DFT results

The (101) surface of NiPt3 [I4/mmm] (ending in Ni over Pt) was studied in DFT-r2SCAN, where its E_vac − E_F equals 4.54 eV.
Within r2SCAN with the coupling to phonons, Y4PtGa3 [Imm2] is found to have a linear specific heat coefficient at the r2SCAN level of 13.79 mJ/(mol K²).
The (100) surface of Ni5Si3 [Amm2] (no spin) was studied in DFT-r2SCAN, where its E_vac − E_F equals 4.70 eV.
A F interstitial in beta-aluminum fluoride (in the growth that favours it most) was studied in r2SCAN with HSE06 band edges, where its formation energy for E_F in the middle of the band gap equals 1.88 eV.
Within DFT-PBEsol, Ru4Rh5 [#139] is found to have a calculated energy band gap of 0.00 eV.
Within DFT-r2SCAN, YAl3O6 [#15] is found to have a heat capacity per unit mass at constant volume and 298 K of 0.635 J/g·K.
Within DFT-r2SCAN, Ac2O3 [P-3m1] is found to have a calculated energy band gap of 4.08 eV.
Within r2SCAN+U, double perovskite La2NiPtO6 is found to have a formation energy per atom of -2.46 eV atom⁻¹.
Within DFT-r2SCAN, BaSr4O5 [C2/m] is found to have a Δa/a (%) per 1% ΔV/V of 0.32, a percent change in lattice parameter b per 1% change in volume of 0.34 and a relative change in cell parameter c (%) for a relative volume change of 1% of 0.33.
Within DFT-r2SCAN, Sc2Mn2Si2C [#12] is found to have a d ln M/d ln V of 2.33 and a K of 135 GPa.
Within TASK, Ca2SnSe3 [Immm] is found to have a calculated energy band gap of 1.87 eV.
Within r2SCAN+rVV10 with HSE06 band edges, a vacancy on the O sublattice in BiAuO3 [#62] (site 8d at 0.12 0.55 0.69) (remark: further charges may be stable) is found to have a zero-phonon transition energy for electron capture by the q = +1 defect of 1.18 eV, a lattice reorganization energy λ (e⁻ capture, initial q = +1) of 0.58 eV, a mean energy of the phonons coupled to electron capture by a center of charge +1 of 34 meV, a HR factor S, lower limit (e⁻ capture, charge state +1) of 17.0, a classical nonradiative multiphonon (NMP) barrier for electron capture in charge state +1 of 0.15 eV and an emission peak energy for radiative electron capture in charge state +1 of 0.59 eV.
Within DFT-r2SCAN, Sc2RhPt5 [#55] is found to have a real part ε_1 of the complex permittivity for 633 nm light of 12 and an imaginary part of the dielectric constant at a wavelength of 633 nm of 22.
Within DFT-r2SCAN, Y5Ru2Sb [#140] is found to have a CIE L* of 77, a colour parameter a* of 2, a b* of 3 and a C* of 3.
Within DFT-HSE06, Cs2SnVBr6 [Fm-3m] is found to have a calculated energy band gap of 3.28 eV.
Within r2SCAN+rVV10, NaRuCl6 [R-3m] is found to have a valence-band separation E_v1 − E_v2 within the VBM spin channel of 0.18 eV.
Within DFT-r2SCAN, BaTiGeO5 [C2/c] is found to have an electron effective mass for density of states calculations of 1.8 m0, an effective density of states in the conduction band at 300 K of 5.9e+19 per cm³, a splitting between the lowest and second-lowest conduction bands of 0.26 eV, an effective mass of a hole (m*_h) of 4.0 m0, a DOS effective mass m*_DOS (holes) of 9.1 m0 and an effective density of states at the valence band edge at 300 K of 6.9e+20 per cm³.
LaCrO4(OH) [#14] was studied in DFT-r2SCAN, where its E_hull equals 0.0 meV per atom, its cohesive energy equals 5.40 eV atom⁻¹ and its density equals 4.31 g cm⁻³.
Within DFT-r2SCAN, ZrCu [#8] is found to have a Fermi-level density of states of 0.88 per eV per atom.
cubic LaPb3(110)/tetragonal LaCuOSe(100) was studied in r2SCAN+rVV10 (remark: this method failed a lab check: work of separation), where its interface separation energy equals 0.93 J/m².
Within DFT-r2SCAN, the (110) surface of VAu5 [Cmmm] (ending in half a plane of Au over Au and Au) is found to have an average surface stress (f_xx + f_yy)/2 (positive in tension) of 1.4 N/m.
Within DFT-HSE06, C13H20O2 [Cc] is found to have a calculated smallest valence-to-conduction band separation at the same k-point of 5.75 eV and a calculated band gap including spin-orbit coupling of 5.75 eV.
MgGa2Br8 [#12] was studied in r2SCAN+rVV10 shifted to the HSE06 gap, where its static refractive index n(0) equals 1.85, its electronic part of the relative permittivity (ε_el) equals 3.43, its index of refraction n for 589 nm light equals 1.89, its double refraction at long wavelengths equals 0.065, its double refraction for 589 nm light equals 0.071 and its Abbe value equals 29.
Within r2SCAN+SOC, Hf2Sn [#139] is found to have an average volume per atom of 21.6 Å³ per atom.
CaCu8As4 [#87] was studied in DFT-r2SCAN, where its unscreened plasma energy of the conduction electrons equals 3.40 eV, its lowest of the three principal unscreened plasma energies equals 2.57 eV, its energy of the lowest plasmon mode equals 16.33 eV, its opaque-surface solar absorptance α_sol equals 51 %, its visible light transmittance of a 10 nm film equals 27 % and its width of the hyperbolic frequency range equals 0.00 eV.
Substitutional Bi on the Se site (next to 1 Sn and 2 Ta) in a sheet of TaSnSSe3 (8.33% Bi) was studied in DFT-r2SCAN, where its thickness excluding van der Waals radii equals 3.748 angstrom, its average bond length at the dopant site (3 nearest neighbors) equals 2.916 angstrom and its relative change in area per atom equals 2.340 %.
Within DFT-r2SCAN, HfTi4In5 [P4/mmm] is found to have a number of electrons in occupied 5d states per Hf atom of 3.1, an occupied Hf 5d band center relative to the Fermi level of -1.85 eV, a number of electrons in occupied 3d states per Ti atom of 2.9, an occupied Ti 3d band center relative to the Fermi level of -1.39 eV, a number of electrons in occupied 5s states per In atom of 1.1 and an occupied In 5s band center relative to the Fermi level of -6.37 eV.
Within DFT-r2SCAN, Mg5Pd6Pt [#71] is found to have a compression modulus of 121 GPa.
Within r2SCAN+rVV10, Fddd RuAl2(101) on Pbcm TlF(100) is found to have an interface separation energy of 0.55 J/m², a shortest film–substrate distance of 2.74 angstrom and an interface dipole potential step ΔV of 1.27 eV.
Within HSE06+BSE, CsInW2O8 [#164] (-3% biaxial strain in the (10-10) plane, other dimensions held) is found to have a binding energy of the lowest Q = 0 exciton of 2.249 eV, an excitation energy of the lowest-lying bright excitonic state of 4.686 eV and a n(589 nm) with excitonic effects of 1.794.
Within r2SCAN and r2SCAN+rVV10, Ba2HgS5 [#62] is found to have a highest polar LO phonon frequency of 465 1/cm.
Within DFT-r2SCAN, CoIn3 [#136] is found to have a CIE L* of 78, a colour parameter a* of 1, a b* of -7 and a C* of 7.